barium pyrophosphate [P1] by DFT (r2SCAN) => P–O nearest-neighbor distance 1.51 Å, Ba–O nearest-neighbor distance 2.67 Å
HfGa2-type Al2Ti by DFT (r2SCAN) => free-carrier plasma frequency 3.37 eV, rms Fermi velocity ⟨v_F²⟩^(1/2) 4.65 ×10⁵ m/s, product of resistivity and mean free path 21.2 ×10⁻¹⁶ Ω m², ωp,min 2.70 eV, ωp,max 3.66 eV, ρ0λ along the best axis 17.6 ×10⁻¹⁶ Ω m²
PtBrCl3 [Cc] by r2SCAN+rVV10 shifted to the HSE06 gap => calculated blueshift of the absorption onset from the bandgap 0.12 eV, direct absorption onset at α = 10 μm⁻¹ 2.39 eV, 589 nm absorption coefficient due to k-conserving transitions 0.00 per μm, ideal PCE at 0.5 μm absorber thickness (direct transitions only) 15.8 %
NaRbGeO3 [Pna2_1] by r2SCAN shifted to the HSE06 gap => a-axis refractive index at 589 nm 1.67, refractive index nb at 589 nm 1.69, refractive index for 589 nm light polarised parallel to the c-axis 1.65
Ba2Cd [I4/mmm] by r2SCAN+rVV10 => spectral position of the reflectivity minimum 480 nm, reflectance at the dip minimum 41 %
V-Mn-Os compound V5MnOs4 [P4/mmm] by PBEsol+DMFT => maximum long-time d-shell magnetic moment in the paramagnetic phase 0.294 Bohr magnetons, largest equal-time local magnetic moment of any d shell 1.901 Bohr magnetons, mass enhancement m*/m 1.254
silver copper palladium fluoride AgCuPd2F8 [C2/m] by r2SCAN+U => N(EF) 0.48 per eV per atom
NiSbO2 [C2221], +1% uniaxial strain along [100] by DFT (r2SCAN) => lowest Γ-point phonon frequency excluding acoustic modes (imaginary reported as negative) 60.71 cm⁻¹
cadmium iron neptunium oxide CdFeNpO6 [P4_2nm] by hybrid DFT (HSE06) => calculated E_gap 2.4 eV
ZnBeGe2As4 [I-42m], hydrogen at an interstitial site, in the growth limit that most favours this defect by r2SCAN with HSE06 band edges => energy of formation for net charge +1 with the electron chemical potential at the VBM 1.33 eV, energy of formation for net charge 0 with the electron chemical potential at the VBM 1.78 eV, energy of formation for net charge -1 with the electron chemical potential at the VBM 2.77 eV
Hf5Ge3(0001)/InSe(0001) (P6_3/mmc) by r2SCAN+rVV10 => shortest distance across the interface 2.60 Å, interface dipole (ID) -1.77 eV
β-cobalt sulfate by r2SCAN+U => elastic stiffness C44 43.5 GPa, elastic stiffness C55 48.2 GPa, elastic stiffness C66 48.7 GPa
Cu-Zn-Ga compound Cu6Zn5Ga [Cmmm] by DFT (r2SCAN) => ρλ product along the least favorable axis 8.83 ×10⁻¹⁶ Ω m²
La-Ag-Au compound La3AgAu3 [Imm2] by DFT (r2SCAN) => mean Bader basin volume V_Bader of La 23.7 Å^3, mean Bader basin volume V_Bader of Ag 25.0 Å^3, mean Bader basin volume V_Bader of Au 30.7 Å^3
magnesium cadmium mercury telluride MgCd2HgTe4 [P-42m] by SG4 => calculated minimum direct band gap 0.671 eV
melt-quenched amorphous O66.67Sn33.33, titanium at the tin position, mean across sites by hybrid DFT (HSE06) (remark: this method failed its lab check; a learned potential made the glass; only 2 of 6 sites gave a value) => trap level Et − Ev (0/-) 3.65 eV, trap depth Ec − Et (0/-) -1.31 eV